[r²SCAN+rVV10] As2CrCuS6 (P21/c): volume of the conventional unit cell (Z = 4) = 830.4 Å³